CaPdTe (space group P6₃mc) was studied in DFT (PBE), where its net moment per formula unit equals 0.00 μB.
Within rev-vdW-DF2, CoI₂ (space group P3̄m1) (remark: other calculations of this phase find no net moment) is found to have a magnetic moment of 1.00 μB/formula unit.